Computed values

- amorphous Ta2O5, interstitial Br, mean over sites, Fermi level at the valence band's top, against solid Br2: DFT-r2SCAN (remark: the same calculation in HSE06 failed its lab check; a learned potential made the glass) formation energy in charge state +1 -0.26 eV, formation energy in charge state 0 1.64 eV, formation energy in charge state -1 2.84 eV